First-principles data

Compound; Space group; Method; Remark; Result
La12CoAuIn4; P-62m, No. 189; PBEsol; -; "unit-cell volume 533.9 Å³; number of formula units Z 1; volume per atom 29.66 Å³"
Ta6AlGe; Pm-3, No. 200; PBEsol; -; "unit cell volume 135.2 Å³; number of formula units Z 1"
Cs4H4TeSSe2; Cm; r2SCAN; -; "volume of the conventional unit cell 844.3 Å³; number of formula units Z 2; volume per atom 35.18 Å³"
Co3O2(CO3); Amm2, No. 38; r²SCAN+rVV10; -; unit cell volume (18 atoms) 212.6 Å³
SrCdClF3; P4/nmm, No. 129; r²SCAN+rVV10; -; "cell volume V 191.2 Å³; number of atoms in the cell 12"
OsPt5; Cmmm, No. 65; SOGGA11; -; "cell volume V 179.9 Å³; number of formula units Z 2"
tetratin triphosphide (Sn4P3); R-3m, No. 166; PET-OMat-S (machine-learned potential); -; unit cell volume (hexagonal axes, Z = 3) 510.7 Å³
magnesioferrite (magnesium ferrite); -; PET-OMat-S (machine-learned potential); not the ground state; unit cell volume (56 atoms) 624.0 Å³
MgCdTe2; P-4m2, No. 115; r²SCAN+rVV10; -; "volume of the unit cell (4 atoms) 135.9 Å³; volume per atom 33.97 Å³"
CuOF; C2/m, No. 12; r2SCAN; doubtful; "volume of the conventional unit cell 143.3 Å³; number of formula units Z 4"
ZnHgSeTe; R3m, No. 160; PET-OMAD-S (machine-learned potential); -; unit cell volume (hexagonal axes, 12 atoms) 339.9 Å³
LaAu3Al2; Cmmm; r2SCAN; -; "conventional cell volume 238.7 Å³; number of formula units Z 2"
Cu3BiS4; I-42m, No. 121; r2SCAN; -; "unit cell volume 323.2 Å³; number of atoms in the cell 16"
Na2TaN2; P-3m1, No. 164; PBEsol; -; "unit cell volume 74.80 Å³; number of formula units Z 1"
BaNbF6; R-3m, No. 166; r2SCAN; -; unit-cell volume (hexagonal axes, Z = 3) 364.6 Å³
scandium aluminate (ScAlO3); R32, No. 155; rigid-ion Morse (force field); -; "unit-cell volume (hexagonal axes) 303.0 Å³; number of atoms in the cell 30"